With r2SCAN, we obtain for NbZr2TaN4 (#187) a bulk modulus K of 297 GPa. Calculations on MoO2Cl2 (#42) with r2SCAN+rVV10 yield a volumetric mass density of 3.17 g cm⁻³ and a cohesive energy of the solid of 4.52 eV atom⁻¹. When MoO2Cl2 (phase not stated) is measured, the density is 3.31 g/cm³ (290 K). With PBE, we obtain for Co2Fe3Sc (#191) a volumetric mass density of 6.81 g cm⁻³, a cohesive energy of the solid of 4.91 eV atom⁻¹ and a DOS at the Fermi level of 1.11 per eV per atom. Calculations on AlGaSb2 (#115) (+0.75% biaxial strain parallel to (001)) with PBEsol yield a strain energy per atom of 0.778 meV per atom and an average in-plane stress (tensile positive) of 0.603 GPa.